orthorhombic SrCs2Cl4 (Pbam, #55) by r2SCAN+rVV10 -> average electron effective mass 0.54 m0
trigonal RhKS2 (P-3m1, #164) by AM05 -> average electron effective mass 0.44 m0
monoclinic NbTaGa2O8 (P2, #3) by DFT-PBEsol (remark: doubtful) -> average electron effective mass 1.09 m0
Mg3CdS3Se (Cm) by DFT-PBEsol -> average electron effective mass 0.21 m0